First-principles data

CaZn$_9$In$_2$ (R$\bar{3}$m, rhombohedral) by r2SCAN meta-GGA → Ca 3d PDOS at E$_F$ (states/eV/Ca atom) 0.48, Zn 3d PDOS at E$_F$ (states/eV/Zn atom) 0.009, In 5s PDOS at E$_F$ (states/eV/In atom) 0.14, In 5p PDOS at E$_F$ (states/eV/In atom) 0.33
LiTl$_2$InF$_6$ (Fm$\bar{3}$m, cubic) by r2SCAN meta-GGA → energy above hull (E$_{hull}$) 0.0 meV atom⁻¹, crystal binding energy relative to isolated atoms 3.90 eV/atom, theoretical density 7.24 g/cc, ΔE$_f$ with SOC -2.520 eV/atom
Ru$_5$CoNi$_2$ (I4/mmm, tetragonal) by LDA (VWN) → total magnetic moment per atom 0.2 μ_B/atom
Tl$_3$CaMn$_2$Cl$_9$ (P$\bar{3}$m1, trigonal) by HSE06 hybrid DFT → calculated energy band gap 4.8 eV